PBEsol predicts that orthorhombic CoPt3Ni3 (Imm2, orthorhombic) has a volume of the unit cell (Z = 2) of 176.4 Å³.

r2SCAN predicts that Co2Ga2Ge (P-3m1) has a volume of the unit cell (5 atoms) of 66.40 Å³ and a volume per atom of 13.28 Å³.